Within r²SCAN, monoclinic Ta2Rh4Zn3 [C2/m, No. 12] is found to have a C_abs/V of a small sphere in water (400–700 nm) of 10 μm²/μm³ and a C_abs/V of a small sphere in water (700–1350 nm) of 4.1 μm²/μm³.
Within r²SCAN, cubic La3Al [Pm-3m, No. 221] is found to have an interband contribution to ε_2 at 3 eV of 8.7 and an interband contribution to ε_2 at 5 eV of 6.3.
orthorhombic C7H3NO6U [P2_12_12_1, No. 19] was studied in r2SCAN + spin-orbit coupling, where its spin-orbit-induced spin splitting in the valence band equals 14 meV and its conduction-band spin splitting equals 4 meV.
A film with its surfaces parallel to the (110) planes of Sc2NiGa (approximately 9 Å thick, indexed in the ordered unit cell, with Cu on the outermost Ni sites) was studied in HISS, where its vacuum work function equals 3.86 eV.